Simulation summary

r2SCAN meta-GGA predicts that gamma-TeO<sub>2</sub> has a largest electro-optic tensor element r<sub>ij</sub> of 1.56 pm/V, a (n³r)_max of 15.5 pm/V and a maximum n³r/ε with ε along the applied field of 1.44 pm/V.